Within r2SCAN+rVV10, ZnC in P-3m1 is found to have a plasma frequency of 5.94 eV, a rms Fermi velocity of 11.4 ×10⁵ m/s, a resistivity times mean free path of 16.3 ×10⁻¹⁶ Ω m², a lowest plasma frequency of 1.49 eV, a highest plasma frequency of 7.20 eV and a resistivity times mean free path along best axis of 11.1 ×10⁻¹⁶ Ω m².

CoZn in P4/nmm was studied in r²SCAN, where its plasma frequency equals 6.87 eV, its rms Fermi velocity equals 6.07 ×10⁵ m/s, its resistivity times mean free path equals 8.56 ×10⁻¹⁶ Ω m², its lowest plasma frequency equals 6.33 eV, its highest plasma frequency equals 7.13 eV and its resistivity times mean free path along best axis equals 7.35 ×10⁻¹⁶ Ω m².

Within r²SCAN, V4WMn5 in P4/mmm is found to have a plasma frequency of 4.07 eV, a rms Fermi velocity of 3.73 ×10⁵ m/s, a resistivity times mean free path of 12.0 ×10⁻¹⁶ Ω m², a lowest plasma frequency of 3.67 eV, a highest plasma frequency of 4.25 eV and a resistivity times mean free path along best axis of 10.9 ×10⁻¹⁶ Ω m².

Within r²SCAN, Co4Ir3 in Immm is found to have a plasma frequency of 4.16 eV, a rms Fermi velocity of 2.73 ×10⁵ m/s, a resistivity times mean free path of 8.65 ×10⁻¹⁶ Ω m², a lowest plasma frequency of 2.24 eV, a highest plasma frequency of 5.36 eV and a resistivity times mean free path along best axis of 5.57 ×10⁻¹⁶ Ω m².

Within r²SCAN, LiIrPt2 in Cmmm is found to have a plasma frequency of 7.38 eV, a rms Fermi velocity of 7.63 ×10⁵ m/s, a resistivity times mean free path of 7.27 ×10⁻¹⁶ Ω m², a lowest plasma frequency of 6.52 eV, a highest plasma frequency of 8.57 eV and a resistivity times mean free path along best axis of 5.68 ×10⁻¹⁶ Ω m².

Within r²SCAN, V3NiP2 in Pmc21 is found to have a plasma frequency of 1.33 eV, a rms Fermi velocity of 1.18 ×10⁵ m/s, a resistivity times mean free path of 35.4 ×10⁻¹⁶ Ω m², a lowest plasma frequency of 1.25 eV, a highest plasma frequency of 1.45 eV and a resistivity times mean free path along best axis of 30.6 ×10⁻¹⁶ Ω m².

Within r²SCAN, Y6AlS5 in C2/m is found to have a plasma frequency of 4.09 eV, a rms Fermi velocity of 6.54 ×10⁵ m/s, a resistivity times mean free path of 19.8 ×10⁻¹⁶ Ω m², a lowest plasma frequency of 3.94 eV, a highest plasma frequency of 4.33 eV and a resistivity times mean free path along best axis of 18.3 ×10⁻¹⁶ Ω m².

CaCu4Si2 in Cmmm was studied in r²SCAN, where its plasma frequency equals 6.43 eV, its rms Fermi velocity equals 8.50 ×10⁵ m/s, its resistivity times mean free path equals 10.4 ×10⁻¹⁶ Ω m², its lowest plasma frequency equals 6.20 eV, its highest plasma frequency equals 6.73 eV and its resistivity times mean free path along best axis equals 9.94 ×10⁻¹⁶ Ω m².

Within r²SCAN, Zr4Ru7Si6 in Im-3m is found to have a plasma frequency of 1.59 eV, a rms Fermi velocity of 1.70 ×10⁵ m/s and a resistivity times mean free path of 34.7 ×10⁻¹⁶ Ω m².

Pd2Te3 in R-3c was studied in r2SCAN+rVV10, where its plasma frequency equals 3.84 eV, its rms Fermi velocity equals 5.36 ×10⁵ m/s, its resistivity times mean free path equals 19.1 ×10⁻¹⁶ Ω m², its lowest plasma frequency equals 3.70 eV, its highest plasma frequency equals 4.10 eV and its resistivity times mean free path along best axis equals 18.2 ×10⁻¹⁶ Ω m².

LaSc2Ge4 in Immm was studied in r²SCAN, where its plasma frequency equals 2.17 eV, its rms Fermi velocity equals 3.19 ×10⁵ m/s, its resistivity times mean free path equals 35.8 ×10⁻¹⁶ Ω m², its lowest plasma frequency equals 1.79 eV, its highest plasma frequency equals 2.65 eV and its resistivity times mean free path along best axis equals 23.8 ×10⁻¹⁶ Ω m².

Within r2SCAN+rVV10, TiTa2S6 in C2/m is found to have a plasma frequency of 3.99 eV, a rms Fermi velocity of 5.50 ×10⁵ m/s, a resistivity times mean free path of 17.5 ×10⁻¹⁶ Ω m², a lowest plasma frequency of 1.36 eV, a highest plasma frequency of 4.98 eV and a resistivity times mean free path along best axis of 11.0 ×10⁻¹⁶ Ω m².

Within r²SCAN, La6RuIrPt2 in R3 is found to have a plasma frequency of 2.13 eV, a rms Fermi velocity of 2.78 ×10⁵ m/s, a resistivity times mean free path of 32.3 ×10⁻¹⁶ Ω m², a lowest plasma frequency of 2.13 eV, a highest plasma frequency of 2.15 eV and a resistivity times mean free path along best axis of 31.8 ×10⁻¹⁶ Ω m².

Sr3Ge5 in Cmcm was studied in r²SCAN, where its plasma frequency equals 2.60 eV, its rms Fermi velocity equals 4.07 ×10⁵ m/s, its resistivity times mean free path equals 31.2 ×10⁻¹⁶ Ω m², its lowest plasma frequency equals 2.30 eV, its highest plasma frequency equals 2.77 eV and its resistivity times mean free path along best axis equals 28.2 ×10⁻¹⁶ Ω m².

LaNb2Ge2 in I4/mmm was studied in r²SCAN, where its plasma frequency equals 3.59 eV, its rms Fermi velocity equals 5.66 ×10⁵ m/s, its resistivity times mean free path equals 23.1 ×10⁻¹⁶ Ω m², its lowest plasma frequency equals 1.92 eV, its highest plasma frequency equals 4.17 eV and its resistivity times mean free path along best axis equals 17.6 ×10⁻¹⁶ Ω m².

MgCoAl4 in Pmma was studied in r²SCAN, where its plasma frequency equals 3.98 eV, its rms Fermi velocity equals 6.39 ×10⁵ m/s, its resistivity times mean free path equals 21.6 ×10⁻¹⁶ Ω m², its lowest plasma frequency equals 3.20 eV, its highest plasma frequency equals 5.17 eV and its resistivity times mean free path along best axis equals 13.3 ×10⁻¹⁶ Ω m².

Within r²SCAN, ScAlB4 in Pbam is found to have a plasma frequency of 4.06 eV, a rms Fermi velocity of 6.33 ×10⁵ m/s, a resistivity times mean free path of 19.9 ×10⁻¹⁶ Ω m², a lowest plasma frequency of 3.02 eV, a highest plasma frequency of 5.39 eV and a resistivity times mean free path along best axis of 12.1 ×10⁻¹⁶ Ω m².

La4MgSn12 in Im-3m was studied in r²SCAN, where its plasma frequency equals 4.04 eV, its rms Fermi velocity equals 6.11 ×10⁵ m/s and its resistivity times mean free path equals 19.8 ×10⁻¹⁶ Ω m².

Within r²SCAN, CrPa4O10 in P-1 is found to have a plasma frequency of 0.91 eV, a rms Fermi velocity of 1.17 ×10⁵ m/s, a resistivity times mean free path of 73.5 ×10⁻¹⁶ Ω m², a lowest plasma frequency of 0.76 eV, a highest plasma frequency of 1.02 eV and a resistivity times mean free path along best axis of 62.4 ×10⁻¹⁶ Ω m².

SrPtP in P-6m2 was studied in r²SCAN, where its plasma frequency equals 5.13 eV, its rms Fermi velocity equals 7.57 ×10⁵ m/s, its resistivity times mean free path equals 15.4 ×10⁻¹⁶ Ω m², its lowest plasma frequency equals 1.52 eV, its highest plasma frequency equals 6.18 eV and its resistivity times mean free path along best axis equals 11.0 ×10⁻¹⁶ Ω m².

Within r²SCAN, Mg3Pd3In in R-3m is found to have a plasma frequency of 5.54 eV, a rms Fermi velocity of 7.17 ×10⁵ m/s, a resistivity times mean free path of 13.5 ×10⁻¹⁶ Ω m², a lowest plasma frequency of 5.49 eV, a highest plasma frequency of 5.63 eV and a resistivity times mean free path along best axis of 13.1 ×10⁻¹⁶ Ω m².

Within r²SCAN, Y2Pt3AgSn4 in P-4m2 is found to have a plasma frequency of 5.08 eV, a rms Fermi velocity of 7.73 ×10⁵ m/s, a resistivity times mean free path of 15.1 ×10⁻¹⁶ Ω m², a lowest plasma frequency of 4.99 eV, a highest plasma frequency of 5.13 eV and a resistivity times mean free path along best axis of 14.6 ×10⁻¹⁶ Ω m².

Sc6Pt13In4 in Im-3m was studied in r²SCAN, where its plasma frequency equals 2.69 eV, its rms Fermi velocity equals 3.05 ×10⁵ m/s and its resistivity times mean free path equals 23.7 ×10⁻¹⁶ Ω m².

La3IrAl3Si2 in P-62m was studied in r²SCAN, where its plasma frequency equals 2.54 eV, its rms Fermi velocity equals 4.30 ×10⁵ m/s, its resistivity times mean free path equals 33.4 ×10⁻¹⁶ Ω m², its lowest plasma frequency equals 2.26 eV, its highest plasma frequency equals 3.04 eV and its resistivity times mean free path along best axis equals 21.4 ×10⁻¹⁶ Ω m².